Computed values

crystal & symmetry & method & remark & result \\
\hline
LiCNS & P63mc & DFT (LDA) & - & volume of the unit cell (8 atoms) 152.1 Å³; volume per atom 19.01 Å³ \\
LaZnAs2 & P4/nmm & DFT-r2SCAN & - & volume of the unit cell 178.3 Å³; number of formula units Z 2 \\
BaLaSr$_{8}$Zn$_{2}$ & I4/mmm & MACE-MPA-0 (machine-learned potential) & - & volume of the unit cell (24 atoms) 1064 Å³ \\
Nb$_{2}$S$_{6}$Ta & P$\bar{3}$1m & DFT-PBE & - & volume of the unit cell (9 atoms) 199.4 Å³ \\
AgSeTl & Pnma & DFT-r2SCAN & - & volume of the unit cell (12 atoms) 297.1 Å³ \\
Cd$_{3}$Mg$_{2}$S$_{3}$Se$_{2}$ & Imm2 & MACE-MPA-0 (machine-learned potential) & - & volume of the unit cell 530.9 Å³; number of atoms in the cell 20; volume per atom 26.54 Å³ \\
antiperovskite AuK$_{3}$O & - & DFT-PBE & - & volume of the unit cell (Z = 1) 148.5 Å³ \\
Cl$_{6}$Cs$_{2}$InK & Fm$\bar{3}$m & DFT-PBEsol & - & volume of the unit cell (40 atoms) 1292 Å³ \\
GeTi$_{3}$ & Cmcm & DFT-r2SCAN & - & volume of the unit cell (Z = 4) 255.6 Å³ \\
B$_{2}$Co$_{3}$SiTi$_{3}$ & P$\bar{6}$2m & DFT-r2SCAN & - & volume of the unit cell (9 atoms) 98.91 Å³ \\
Cd$_{2}$NaSb$_{3}$Sr$_{2}$ & Pnma & r²SCAN+rVV10 & - & volume of the unit cell (Z = 4) 972.8 Å³ \\
RuSbTa & F$\bar{4}$3m & r²SCAN+rVV10 & - & volume of the unit cell 232.2 Å³; number of formula units Z 4; volume per atom 19.35 Å³ \\
Mo$_{2}$TaW & Immm & PET-OMat-S (machine-learned potential) & - & volume of the unit cell 131.4 Å³; number of formula units Z 2 \\
O$_{5}$Ti$_{2}$Zr & C2/m & r²SCAN+U & - & volume of the unit cell (Z = 4) 392.6 Å³; volume per atom 12.27 Å³ \\
Cl$_{2}$Li$_{5}$N & R$\bar{3}$m & DFT-r2SCAN & - & volume of the unit cell (hexagonal axes) 321.6 Å³; number of atoms in the cell 24; volume per atom 13.40 Å³ \\
O$_{8}$TiVW$_{2}$ & Cmmm & DFT-HSE06 & not the ground state & volume of the unit cell 254.9 Å³; number of atoms in the cell 24; volume per atom 10.62 Å³ \\
cubic O$_{2}$Zr & Fm$\bar{3}$m & DFT-PBEsol & - & volume of the unit cell 129.1 Å³; number of formula units Z 4 \\
AlB2-type ErSi$_{2}$ & - & revPBE+D3 & - & volume of the unit cell 52.98 Å³; number of formula units Z 1; volume per atom 17.66 Å³ \\
Hf$_{2}$Pd & I4/mmm & DFT-PBEsol & doubtful: the cell isn't fully relaxed & volume of the unit cell 113.2 Å³; number of formula units Z 2; volume per atom 18.87 Å³ \\
CInScTi$_{2}$ & P4/mmm & N12 & - & volume of the unit cell 78.66 Å³; number of atoms in the cell 5; volume per atom 15.73 Å³ \\
GaMgN$_{3}$Si & Cc & MACE-MPA-0 (machine-learned potential) & - & volume of the unit cell 267.1 Å³; number of atoms in the cell 24 \\
Mg$_{2}$NiO$_{4}$Zn & Cmmm & rigid-ion Morse (force field) & not the ground state & volume of the unit cell (Z = 2) 149.1 Å³ \\
zincblende Si$_{0.5}$Ge$_{0.5}$ & - & DFT-PBE & - & volume of the unit cell 175.6 Å³; number of atoms in the cell 8; volume per atom 21.95 Å³ \\
AgAl$_{3}$As$_{2}$S$_{2}$ & Pmc2$_{1}$ & DFT-r2SCAN & - & volume of the unit cell (Z = 2) 353.9 Å³ \\
Ba$_{2}$HfO$_{6}$Pb & P4/mmm & WC & - & volume of the unit cell 151.4 Å³; number of atoms in the cell 10 \\
CsCl-type CoHf & - & DFT-r2SCAN & not the ground state & volume of the unit cell 31.63 Å³; number of formula units Z 1 \\
Ag$_{2}$AlBSe$_{4}$ & I$\bar{4}$ & DFT-HSE06 & - & volume of the unit cell 350.6 Å³; number of atoms in the cell 16 \\
Al$_{6}$GaN$_{8}$Y & Pm & PET-OMAD-S (machine-learned potential) & - & volume of the unit cell 182.6 Å³; number of formula units Z 1 \\
Ca$_{3}$In$_{4}$O$_{8}$ & I4/mmm & DFT-r2SCAN & - & volume of the unit cell (Z = 2) 419.4 Å³ \\
Y4As2Te3 & P-6m2 & DFT-PBEsol & - & volume of the unit cell 271.4 Å³; number of atoms in the cell 9; volume per atom 30.16 Å³ \\
Ir2Ga & Pbam & DFT-r2SCAN & - & volume of the unit cell (Z = 4) 168.6 Å³ \\
IrMgNiSc & F$\bar{4}$3m & PET-OMat-S (machine-learned potential) & - & volume of the unit cell (Z = 4) 248.5 Å³ \\